Calculated properties

Formula, Symmetry, Theory, Total magnetic moment per formula unit [μB]
Y3TcO7, C222_1, r2SCAN, 0.00